Compound & Space group & Method & Result \\
\hline
(H3O)Cr(H5O2)F5·2H2O & Pc & r²SCAN+U+rVV10 & number of electrons in occupied 2p states per F atom 5.6; mean energy of the filled fluorine 2p states measured from the valence band edge -3.48 eV \\
La2TiN3 & C2/c & r²SCAN & number of electrons in occupied 2p states per N atom 4.0; barycentre of the filled part of the N 2p band referenced to the Fermi energy -3.74 eV \\
Mg3Mn2Ga & Fd-3m & r²SCAN & number of electrons in occupied 3d states per Mn atom 5.7; barycentre of the filled part of the Mn 3d band referenced to the Fermi energy -3.04 eV; number of electrons in occupied 4s states per Ga atom 1.5; barycentre of the filled part of the Ga 4s band referenced to the Fermi energy -6.97 eV; number of electrons in occupied 4p states per Ga atom 3.3; barycentre of the filled part of the Ga 4p band referenced to the Fermi energy -3.11 eV \\
Sc2InS & R3m & r²SCAN & number of electrons in occupied 3d states per Sc atom 1.9; barycentre of the filled part of the Sc 3d band referenced to the Fermi energy -2.25 eV; number of electrons in occupied 5s states per In atom 1.3; barycentre of the filled part of the In 5s band referenced to the Fermi energy -5.14 eV; number of electrons in occupied 5p states per In atom 2.3; barycentre of the filled part of the In 5p band referenced to the Fermi energy -1.92 eV \\
YTiNi & P4/nmm & r²SCAN & number of electrons in occupied 4d states per Y atom 2.2; barycentre of the filled part of the Y 4d band referenced to the Fermi energy -1.42 eV; number of electrons in occupied 3d states per Ti atom 2.9; barycentre of the filled part of the Ti 3d band referenced to the Fermi energy -1.61 eV; number of electrons in occupied 3d states per Ni atom 8.8; barycentre of the filled part of the Ni 3d band referenced to the Fermi energy -2.37 eV \\
Ag6In3Al & P2_1/m & r²SCAN & number of electrons in occupied 4d states per Ag atom 9.8; barycentre of the filled part of the Ag 4d band referenced to the Fermi energy -5.32 eV; number of electrons in occupied 5s states per In atom 1.3; barycentre of the filled part of the In 5s band referenced to the Fermi energy -5.82 eV; number of electrons in occupied 5p states per In atom 2.4; barycentre of the filled part of the In 5p band referenced to the Fermi energy -3.62 eV \\
La6Au2Zn & Immm & r²SCAN & number of electrons in occupied 5d states per La atom 2.3; barycentre of the filled part of the La 5d band referenced to the Fermi energy -1.34 eV; number of electrons in occupied 4f states per La atom 0.1; barycentre of the filled part of the La 4f band referenced to the Fermi energy -1.27 eV; number of electrons in occupied 5d states per Au atom 9.5; barycentre of the filled part of the Au 5d band referenced to the Fermi energy -5.16 eV \\
Sr3Ga2Ge4 & C2/m & r²SCAN & number of electrons in occupied 4s states per Ga atom 1.1; barycentre of the filled part of the Ga 4s band referenced to the Fermi energy -6.89 eV; number of electrons in occupied 4p states per Ga atom 2.1; barycentre of the filled part of the Ga 4p band referenced to the Fermi energy -4.00 eV; number of electrons in occupied 4s states per Ge atom 1.5; barycentre of the filled part of the Ge 4s band referenced to the Fermi energy -8.46 eV \\
La2Se5 & Cmcm & r²SCAN+rVV10 & number of electrons in occupied 5d states per La atom 1.9; number of electrons in occupied 4f states per La atom 0.2; barycentre of the filled part of the La 4f band referenced to the Fermi energy -1.87 eV; number of electrons in occupied 4p states per Se atom 4.3; barycentre of the filled part of the Se 4p band referenced to the Fermi energy -2.68 eV \\
AmSb3O9 & Cmcm & r²SCAN & number of electrons in occupied 5p states per Sb atom 1.1; mean energy of the filled antimony 5p states measured from the valence band edge -5.73 eV; number of electrons in occupied 2p states per O atom 5.0; mean energy of the filled oxygen 2p states measured from the valence band edge -3.44 eV \\
hexagonal Laves phase VBe2 & - & r²SCAN & number of electrons in occupied 3d states per V atom 3.8; barycentre of the filled part of the V 3d band referenced to the Fermi energy -1.39 eV \\
Y2In3Si2 & C2/m & r²SCAN & number of electrons in occupied 4d states per Y atom 2.3; barycentre of the filled part of the Y 4d band referenced to the Fermi energy -2.46 eV; number of electrons in occupied 5s states per In atom 1.1; barycentre of the filled part of the In 5s band referenced to the Fermi energy -5.67 eV; number of electrons in occupied 5p states per In atom 2.0; barycentre of the filled part of the In 5p band referenced to the Fermi energy -3.68 eV \\
AuGaSb & P-1 & r²SCAN & number of electrons in occupied 5s states per Sb atom 1.8; barycentre of the filled part of the Sb 5s band referenced to the Fermi energy -9.18 eV; number of electrons in occupied 5p states per Sb atom 3.3; barycentre of the filled part of the Sb 5p band referenced to the Fermi energy -3.20 eV \\
Y2IrZn & Fm-3m & r²SCAN & number of electrons in occupied 4d states per Y atom 2.3; barycentre of the filled part of the Y 4d band referenced to the Fermi energy -2.33 eV; number of electrons in occupied 5d states per Ir atom 8.1; barycentre of the filled part of the Ir 5d band referenced to the Fermi energy -2.52 eV; number of electrons in occupied 3d states per Zn atom 9.9; barycentre of the filled part of the Zn 3d band referenced to the Fermi energy -7.51 eV \\
TaVGeC & P63mc & r²SCAN & number of electrons in occupied 5d states per Ta atom 4.0; barycentre of the filled part of the Ta 5d band referenced to the Fermi energy -3.89 eV; number of electrons in occupied 3d states per V atom 3.9; barycentre of the filled part of the V 3d band referenced to the Fermi energy -2.69 eV; number of electrons in occupied 4s states per Ge atom 1.4; barycentre of the filled part of the Ge 4s band referenced to the Fermi energy -9.19 eV \\
Tl4AsI7 & C2/m & r²SCAN+rVV10 & number of electrons in occupied 5p states per I atom 5.2; mean energy of the filled iodine 5p states measured from the valence band edge -1.58 eV \\